According to r2SCAN meta-GGA, Zn4Mg6Se2TeS7 (space group Pm) has a mean distance d_avg of the 4 nearest atoms from the Mg site of 2.496 Å.